r2SCAN gives Sc6C3S (space group P21/m) an EFG tensor eigenvalue V$_{zz}$ for S of 2.01 ×10²¹ V/m², an EFG asymmetry parameter η at the S site of 0.50, a S quadrupolar coupling magnitude of 3.37 MHz and a max. NQR freq. (S) of 1.76 MHz.

r2SCAN+rVV10 gives Mo$_3$B$_2$(110) [P4/mbm] on MgO$_2$H$_2$(0001) [P$\bar{3}$m1] a minimum atom–atom distance between film and substrate of 2.20 Å and a dipole potential step across the interface of 3.52 eV.

r2SCAN+rVV10 shifted to the HSE06 gap predicts that Y$_2$SnS$_4$ (space group No. 227) has a 589 nm absorption coefficient due to k-conserving transitions of 21 per μm and an ideal solar cell efficiency for a 0.5 μm thick absorber with direct absorption only of 20.7 %.

PET-OMat-S+D3(BJ) (machine-learned potential) predicts that Ba3HfZrTiO9 (space group P3m1) (+2% biaxial strain in the (0001) plane) has a lowest zone-centre optic mode frequency (negative when imaginary) of 67.37 cm^-1.

r2SCAN+rVV10 predicts that alpha-magnesium bismuthide has a first-neighbor distance r(Mg–Bi) of 2.90 Å.

r2SCAN gives SrSi(BO3)2 (space group R-3) (at 300 K) a v$_{median}$ of heat carriers along the axis of largest κ of 3.2 km s⁻¹ and a median relaxation time of heat-carrying phonons along the highest-κ direction of 6.0 ps.

HSE06+SOC gives electrons in the conduction band of α-calcium pyrophosphate a 300 K Seebeck coefficient when doped to 1e+18 carriers per cubic centimeter of -406 μV/K, a 300 K Seebeck coefficient when doped to 1e+19 carriers per cubic centimeter of -215 μV/K and a 300 K Seebeck coefficient when doped to 1e+20 carriers per cubic centimeter of -71 μV/K.

r2SCAN gives CdHgO$_2$ (space group No. 122) a ρ of 8.418 g/cm³, an average nearest-neighbor distance of 2.209 Å, a lattice parameter a of 5.142 Å, a c lattice constant of 10.29 Å and a mean distance between the mercury site and the 4 closest atoms of 2.265 Å.